RuTiCN in I-4m2, #119 | r²SCAN | electronic DOS in a window of about ±0.2 eV centered on the Fermi energy: 0.658 states/eV per atom
SrNi3Ti4O12 in Im-3 | r2SCAN+U | total magnetic moment per atom: 0.30 μ_B/atom
WC-type ZrSe | PET-OMAD-S (machine-learned potential) | highest phonon frequency at q = 0 for the cell used in the calculation: 244.6 1/cm
Tl2CsSbBr6 in R3, #146 | r2SCAN+rVV10 | hole eff. mass (ab plane): 2.4 mₑ | hole effective mass along [001]: 8.7 mₑ